DyCuCd (P-62m) by r2SCAN -> superconducting critical temperature T_c at μ* = 0.10 without 4f magnetic moments 0.12 K, superconducting critical temperature T_c at μ* = 0.16 without 4f magnetic moments 0.00 K
NdRh2P2 (P4/nmm) by r2SCAN -> superconducting critical temperature T_c at μ* = 0.10 without 4f magnetic moments 3.6 K, superconducting critical temperature T_c at μ* = 0.16 without 4f magnetic moments 1.3 K